Calculated properties

r²SCAN+rVV10 gives La4Te3 [I-43d] a 11 component of the elastic stiffness tensor in Voigt notation of 136 GPa, a 12 component of the elastic stiffness tensor in Voigt notation of 26.6 GPa and a 44 component of the elastic stiffness tensor in Voigt notation of 24.6 GPa.

r²SCAN gives Sr2Ca2Ni3C5 [C2/m] a 44 component of the elastic stiffness tensor in Voigt notation of 32.9 GPa, a 55 component of the elastic stiffness tensor in Voigt notation of 68.9 GPa, a 66 component of the elastic stiffness tensor in Voigt notation of 14.1 GPa, a 15 component of the elastic stiffness tensor in Voigt notation of -6.2 GPa, a 25 component of the elastic stiffness tensor in Voigt notation of 0.6 GPa and a 35 component of the elastic stiffness tensor in Voigt notation of -18.6 GPa.

r²SCAN predicts that YbRuB4 [Pbam] has a 11 component of the elastic stiffness tensor in Voigt notation of 485 GPa, a 12 component of the elastic stiffness tensor in Voigt notation of 102 GPa, a 13 component of the elastic stiffness tensor in Voigt notation of 102 GPa, a 22 component of the elastic stiffness tensor in Voigt notation of 487 GPa, a 23 component of the elastic stiffness tensor in Voigt notation of 103 GPa and a 33 component of the elastic stiffness tensor in Voigt notation of 421 GPa.

r²SCAN gives Ba3Ti2O7 [Fmm2, No. 42] a 44 component of the elastic stiffness tensor in Voigt notation of 53.4 GPa, a 55 component of the elastic stiffness tensor in Voigt notation of 27.5 GPa and a 66 component of the elastic stiffness tensor in Voigt notation of 53.9 GPa.

r²SCAN predicts that Hf2NbVGe2 [Immm, No. 71] has a 11 component of the elastic stiffness tensor in Voigt notation of 208 GPa, a 12 component of the elastic stiffness tensor in Voigt notation of 157 GPa, a 13 component of the elastic stiffness tensor in Voigt notation of 93.5 GPa, a 22 component of the elastic stiffness tensor in Voigt notation of 237 GPa, a 23 component of the elastic stiffness tensor in Voigt notation of 104 GPa and a 33 component of the elastic stiffness tensor in Voigt notation of 316 GPa.

r²SCAN predicts that Fe4Zn5 [I4/mmm] has a 11 component of the elastic stiffness tensor in Voigt notation of 176 GPa, a 12 component of the elastic stiffness tensor in Voigt notation of 86.6 GPa, a 13 component of the elastic stiffness tensor in Voigt notation of 116 GPa, a 33 component of the elastic stiffness tensor in Voigt notation of 144 GPa, a 44 component of the elastic stiffness tensor in Voigt notation of 83.5 GPa and a 66 component of the elastic stiffness tensor in Voigt notation of 79.0 GPa.

r²SCAN gives Ba7CaIr2O12 [R32] a 11 component of the elastic stiffness tensor in Voigt notation of 143 GPa, a 12 component of the elastic stiffness tensor in Voigt notation of 72.9 GPa, a 13 component of the elastic stiffness tensor in Voigt notation of 62.2 GPa, a 33 component of the elastic stiffness tensor in Voigt notation of 188 GPa, a 44 component of the elastic stiffness tensor in Voigt notation of 45.1 GPa and a 14 component of the elastic stiffness tensor in Voigt notation of 1.6 GPa.

r²SCAN predicts that Ba3SrAu [Pm-3m, No. 221] has a 11 component of the elastic stiffness tensor in Voigt notation of 27.9 GPa, a 12 component of the elastic stiffness tensor in Voigt notation of 9.7 GPa and a 44 component of the elastic stiffness tensor in Voigt notation of 8.2 GPa.

r²SCAN predicts that TaVB [Pnma, No. 62] has a 11 component of the elastic stiffness tensor in Voigt notation of 477 GPa, a 12 component of the elastic stiffness tensor in Voigt notation of 179 GPa, a 13 component of the elastic stiffness tensor in Voigt notation of 122 GPa, a 22 component of the elastic stiffness tensor in Voigt notation of 467 GPa, a 23 component of the elastic stiffness tensor in Voigt notation of 151 GPa and a 33 component of the elastic stiffness tensor in Voigt notation of 506 GPa.

r²SCAN+U predicts that MgFeCr4O8 [Cm, No. 8] has a 46 component of the elastic stiffness tensor in Voigt notation of 24.6 GPa.

r²SCAN+rVV10 predicts that LaAuTe [P4/nmm] has a 11 component of the elastic stiffness tensor in Voigt notation of 83.4 GPa, a 12 component of the elastic stiffness tensor in Voigt notation of 55.7 GPa, a 13 component of the elastic stiffness tensor in Voigt notation of 52.1 GPa, a 33 component of the elastic stiffness tensor in Voigt notation of 91.2 GPa, a 44 component of the elastic stiffness tensor in Voigt notation of 1.9 GPa and a 66 component of the elastic stiffness tensor in Voigt notation of 41.9 GPa.

r²SCAN predicts that Fe3Ni12Ga [P4/mmm, No. 123] has a 11 component of the elastic stiffness tensor in Voigt notation of 294 GPa, a 12 component of the elastic stiffness tensor in Voigt notation of 166 GPa, a 13 component of the elastic stiffness tensor in Voigt notation of 166 GPa, a 33 component of the elastic stiffness tensor in Voigt notation of 290 GPa, a 44 component of the elastic stiffness tensor in Voigt notation of 143 GPa and a 66 component of the elastic stiffness tensor in Voigt notation of 146 GPa.